Simulation summary

According to PET-OMAD-S (machine-learned potential), RhAgCu$_{2}$ in Pmm2, no. 25 has a volume per atom of 13 Å³/atom.